## LuBiTa2O8 in C2
r2SCAN results
volume of the unit cell (Z = 2): 299.8 Å³

## Hf5NiSb3 in P63/mcm
r2SCAN+rVV10 results
volume of the unit cell (18 atoms): 354.8 Å³
volume per atom: 19.71 Å³

## β1-potassium hexafluorouranate(IV)
HSE06 results
volume of the unit cell (Z = 1): 140.6 Å³
volume per atom: 15.63 Å³

## tetragonal molybdenum platinum oxide (MoPtO4) in I41md, No. 109
MACE-MPA-0 (machine-learned potential) results
volume of the unit cell: 280.4 Å³
number of atoms in the cell: 24

## CdZn3S4 in P-43m
Stillinger-Weber (force field) results
volume of the unit cell: 168.6 Å³
number of formula units Z: 1

## trigonal titanium platinum selenide (TiPt2Se6) in P-3m1, No. 164
GFN1-xTB (tight binding) results
remark: doubtful: it relaxed to a cell whose proportions differ from the given one's by over 8%
volume of the unit cell (9 atoms): 168.1 Å³
volume per atom: 18.68 Å³

## orthorhombic AlGaPSb in Pmc21, No. 26
r2SCAN results
volume of the unit cell: 195.8 Å³
number of formula units Z: 2

## UFeAl in P-62m
PBEsol results
volume of the unit cell: 141.7 Å³
number of formula units Z: 3

## orthorhombic rhenium boride (Re3B) in Cmcm, No. 63
r2SCAN results
volume of the unit cell: 197.0 Å³
number of formula units Z: 4

## α-caesium lead triiodide in Pm-3m, No. 221
r2SCAN+rVV10 results
volume of the unit cell (Z = 1): 246.4 Å³

## Ti3NbC2N2 in P4mm
r2SCAN results
volume of the unit cell: 81.11 Å³
number of formula units Z: 1

## orthorhombic MnFe8Pt2Ni intermetallic in Pmm2, No. 25
HSE06 results
remark: doubtful
volume of the unit cell (Z = 1): 160.5 Å³

## Cu4MnTe4 in I-42m
PBEsol results
volume of the unit cell: 402.3 Å³
number of atoms in the cell: 18

## trigonal MoS3SeW in P3m1, No. 156
LDA results
volume of the unit cell: 106.1 Å³
number of formula units Z: 1
volume per atom: 17.68 Å³

## HgPdF6 in R-3
r2SCAN+rVV10 results
volume of the unit cell (hexagonal axes): 320.6 Å³
number of formula units Z: 3

## monoclinic silicon(IV) oxide in Cc, No. 9
PBEsol results
volume of the unit cell: 368.9 Å³
number of atoms in the cell: 24

## HfZr3Au2 in P4mm
HSE06 results
volume of the unit cell: 125.8 Å³
number of atoms in the cell: 6
volume per atom: 20.97 Å³

## Ru2B3 in P63/mmc
PET-MAD-S 1.6 (machine-learned potential) results
volume of the unit cell (Z = 2): 93.85 Å³

## WGaB in Cmcm
PET-MAD-S 1.6 (machine-learned potential) results
volume of the unit cell (Z = 4): 138.0 Å³

## orthorhombic beryllium silicon nitride
BEEF-vdW results
volume of the unit cell: 135.8 Å³
number of atoms in the cell: 16
volume per atom: 8.490 Å³

## SrCa2CrF8 in Pmmm
r2SCAN+U results
volume of the unit cell (12 atoms): 164.0 Å³

## β-Si3N4 in P63/m
PET-OMat-S (machine-learned potential) results
volume of the unit cell: 148.6 Å³
number of formula units Z: 2

## rhombohedral CaH3O3Rb in R3, No. 146
optB86b-vdW results
volume of the unit cell (hexagonal axes, Z = 3): 307.4 Å³
volume per atom: 12.81 Å³

## hexagonal SSeZn2 in P63mc, No. 186
PBE results
volume of the unit cell: 174.9 Å³
number of formula units Z: 2
volume per atom: 21.86 Å³